r²SCAN+rVV10 with independent particles and HSE06's gap run on rhombohedral perovskite cesium germanium iodide finished: independent-particle electronic dielectric constant = 6.83, polarization anisotropy of the absorption onset = 0.27 eV, α at λ = 589 nm = 12.73 per μm
r²SCAN with independent particles and G0W0's gap run on Ba2O6SnTi (P4mm, no. 99) finished: independent-particle electronic dielectric constant = 4.15, V-number = 36.1, polarization anisotropy of the absorption onset = 0.39 eV, α at λ = 230 nm = 1.71 per μm